Calculated properties

V2HfNa3Se6 [C2/m] by DFT (r2SCAN) -> average atomic basin volume of sodium from Bader analysis 9.3 Å³, average atomic basin volume of hafnium from Bader analysis 13.1 Å³, average atomic basin volume of vanadium from Bader analysis 11.5 Å³, average atomic basin volume of selenium from Bader analysis 32.7 Å³
ZnIn2SiO4 [C2/m], (001)-plane biaxial strain: +3% by WC -> density of states N(E) averaged over approximately EF ± 0.2 eV 0.045 states/eV per atom
CrVO4-type ferric phosphate, evaluated at temperature T = 600 K by r2SCAN+U -> κ_lat 4.4 W/(m·K), κL (isotopically pure) 4.4 W/(m·K), κph with boundary scattering for 100 nm grains 3.6 W/(m·K), lattice contribution to the thermal diffusivity 1.3 mm²/s, ρc_v 3.31 MJ/(m³ K), heat-capacity-weighted mean anharmonic linewidth relative to frequency (%) 4.3
Ga3Pt2 [P-3m1], (11-20)-oriented surface by RPA, on RPBE's structures -> RPA adsorption energy of CO -0.59 eV
S-Sb-Ge glass (24 at.% Sb and 18 at.% Ge, balance S) by r2SCAN+rVV10 (remark: a learned potential made the glass) -> high-frequency dielectric constant ε∞ 7.28, zero-frequency dielectric constant 16.0
NdGdH2Cl4 [P-6m2] by r2SCAN+rVV10 -> net moment μ_net not counting the neodymium 4f electrons 0.00 μB per formula unit
SmKF4 [Pnma], evaluated at temperature T = 600 K by DFT (r2SCAN) -> a-axis lattice thermal conductivity 1.5 W/(m·K), κ_lat (b axis) 2.2 W/(m·K), lattice thermal conductivity along the c axis 1.1 W/(m·K)
Ca3CoC3N3 [P63/m] by DFT (r2SCAN) -> band gap pressure coefficient 0.3 meV/GPa, computed band gap volume deformation potential -0.02 eV, computed V(∂Eg^dir/∂V) -1.58 eV, bulk modulus of elasticity 76.1 GPa